Calculated properties

At the LDA level, Heusler MnCo$_2$Ti shows a volume of the unit cell (16 atoms) of 182.9 Å³.

At the PBEsol level, MgHf$_2$Zr [P4mm] shows a volume of the unit cell (4 atoms) of 87.68 Å³.

At the r²SCAN+rVV10 level, Li2CaBi2 [I4/mmm] shows a unit-cell volume of 256.9 Å³ and a number of atoms in the cell of 10.

According to GFN1-xTB (tight binding), W3ReS8 [P-6m2] (remark: doubtful: it relaxed to a cell whose proportions differ from the given one's by over 8%) has a cell volume V of 206.4 Å³ and a number of atoms in the cell of 12.